formula & symmetry & method & remark & magnetic moment per formula unit [μB] \\
\hline
BaLaON & Cc & r2SCAN+rVV10 & - & 0.00 \\
EuInAs & P4/nmm & r2SCAN+rVV10 & - & 0.00 \\
FeSc2O5H & P-3m1 & r2SCAN+rVV10 & - & 0.00 \\
Sc13Os3Te8 & P-4n2 & r2SCAN+rVV10 & - & 0.00 \\
FeVO4 & Cmcm & RPBE & not the ground state & 5.00 \\
CrNi2Pd & P4/mmm & r²SCAN & - & 2.26 \\
Sc4NbCo5 & P4/mmm & r²SCAN & - & 0.00 \\
RbMg4Mn6O15 & Im-3m & r2SCAN+U & - & 21.00 \\